ZrTiN2 (P4/mmm) by r²SCAN => volume of the unit cell 43.81 Å³, number of formula units Z 1
Rh2CdPb3 (Fmm2) by MACE-MPA-0 (machine-learned potential) => volume of the unit cell 528.3 Å³, number of formula units Z 4, volume per atom 22.01 Å³